{"formula": "ZnSrOS", "sg": "R3m, rhombohedral", "xc": "rev-vdW-DF2", "volume of the unit cell (hexagonal axes, Z = 3) [Å³]": 232.9}